Calculated properties

CdZn4S2Se3 in R3m
functional: Stillinger-Weber (force field)
volume of the unit cell (hexagonal axes, 30 atoms): 678.7 Å³

CoNi in Pmma
functional: DFT-LDA
volume of the unit cell (Z = 2): 40.20 Å³

Ce-Pt-In compound CePtIn2 in Cmcm, No. 63
functional: r2SCAN meta-GGA
volume of the unit cell (16 atoms): 372.6 Å³

PtSn2S3Se3 in P3m1, No. 156
functional: optB88-vdW
volume of the unit cell: 214.6 Å³
number of atoms in the cell: 9

AlZnSbTe in Pmm2, No. 25
functional: r²SCAN+rVV10
volume of the unit cell: 343.9 Å³
number of formula units Z: 3

Nb3B2 in P4/mbm
functional: GGA-PBEsol
volume of the unit cell: 124.3 Å³
number of atoms in the cell: 10

Sc5Ga3 in P63/mcm
functional: vdW-DF3-opt2
volume of the unit cell (Z = 2): 329.1 Å³
volume per atom: 20.57 Å³

Ni-Zn-In-Bi compound NiZnInBi in P3m1, No. 156
functional: GGA-PBEsol
volume of the unit cell (Z = 1): 79.41 Å³

Co(SO4)2 in C2/m
functional: r²SCAN+U+rVV10
volume of the unit cell: 267.5 Å³
number of atoms in the cell: 22
volume per atom: 12.16 Å³

K2Na7Ca3O4 (potassium sodium calcium oxide) in R-3m, No. 166
functional: r2SCAN meta-GGA
volume of the unit cell (hexagonal axes, 48 atoms): 1239 Å³

Mg2Cd2ZnSe5 (magnesium cadmium zinc selenide) in Imm2, No. 44
functional: GGA-PBEsol
volume of the unit cell: 523.2 Å³
number of formula units Z: 2

H2CdO2 in Cm, No. 8
functional: BEEF-vdW
volume of the unit cell: 216.8 Å³
number of atoms in the cell: 20